Simulation summary

CaLaScHfO6 [P21] / r²SCAN / E_form -3.74 eV per atom
Sn7Ge7Si2 [P3m1, no. 156] / SOGGA / E_form 0.07 eV per atom
YNi12B6 [R-3m] / r²SCAN / E_form -0.40 eV per atom
Y2PtGa8 [P4/mmm] / r²SCAN / E_form -0.58 eV per atom